At the r2SCAN meta-GGA level, Mo2CrGa [Ama2, no. 40] shows an AFM–PM transition temperature TN of 428 K and a T_MFA of 570 K.